Calculated properties

Crystal & Space group & Method & Remark & Result \\
\hline
TlErMo$_{2}$O$_{8}$ & No. 164 & HSE & 4f levels left out & calculated minimum direct band gap 5.06 eV; bandgap calculated with spin–orbit coupling (SOC) 5.03 eV; calculated direct band gap with SOC 5.03 eV \\
SrPb$_{2}$Br$_{6}$ & No. 12 & HSE & - & calculated minimum direct band gap 4.04 eV; bandgap calculated with spin–orbit coupling (SOC) 3.32 eV; calculated direct band gap with SOC 3.45 eV \\
Na$_{4}$(BH$_{4}$)$_{3}$Br & No. 111 & HSE & - & calculated minimum direct band gap 7.29 eV \\
KSeO2F & P21/m & HSE & - & calculated minimum direct band gap 4.80 eV \\